Simulation summary

Ga vacancy in GaAl3N4 in P-43m was studied in r2SCAN with HSE06 band edges, where its transition level above valence band (-2/-3) equals 3.54 eV and its transition level below conduction band (-2/-3) equals 1.09 eV.
A La_Al-Mg_Al pair in sapphire (Al2O3) was studied in r2SCAN meta-GGA (remark: the host may rearrange around La_Al–Mg_Al(+1)), where its transition level above valence band (+2/+1) equals -0.36 eV and its transition level above valence band (+1/0) equals 0.13 eV.